DFT results

When perovskite TiFeO<sub>3</sub> is calculated with PBEsol+DMFT at 600 K, the magnetic ions' share of the states at the poorer edge of that gap is 10 %.